WTaCSi in R3m was studied in r²SCAN, where its unit-cell volume (hexagonal axes) equals 162.6 Å³ and its number of formula units Z equals 3.

SrTa2S5O in Cm was studied in GGA-PBEsol, where its unit-cell volume (Z = 2) equals 388.1 Å³.

Within DFT-LDA, Be3MgO4 in Pm is found to have a unit-cell volume of 62.92 Å³ and a number of atoms in the cell of 8.

Cs2K2H3Br in Pmmm was studied in GGA-PBEsol, where its unit-cell volume equals 257.9 Å³ and its number of formula units Z equals 1.

TiRh2Al in I4/mmm was studied in r2SCAN+rVV10, where its unit-cell volume equals 111.4 Å³ and its number of atoms in the cell equals 8.

Within MEAM (force field), TiNi5 in C2/m is found to have a unit-cell volume (12 atoms) of 139.7 Å³.

Within rev-vdW-DF2, Al2CS in R-3m is found to have a unit-cell volume (hexagonal axes, 24 atoms) of 371.5 Å³ and a volume per atom of 15.48 Å³.

Cs2TlCl5 in I4mm was studied in r²SCAN, where its unit-cell volume (16 atoms) equals 591.6 Å³ and its volume per atom equals 36.98 Å³.

chalcopyrite silver indium selenide was studied in r²SCAN, where its unit-cell volume equals 449.3 Å³ and its number of formula units Z equals 4.

Within r²SCAN, LiZrSn in P4/nmm is found to have a unit-cell volume of 124.5 Å³ and a number of formula units Z of 2.

Within r²SCAN, Mn2BeAl in F-43m is found to have a unit-cell volume of 198.9 Å³ and a number of atoms in the cell of 16.

ordered BaIn0.5Ga1.5 in Cm was studied in PET-OMat-S (machine-learned potential), where its unit-cell volume (12 atoms) equals 342.0 Å³.